Crystal, Symmetry, System, Theory, 50% thermal conductivity accumulation frequency [1/cm], 90% thermal conductivity accumulation frequency [1/cm]
Fe1 O6 Ru1 Sr1, P312, at a temperature of 300 K, r2SCAN+U, 74, 208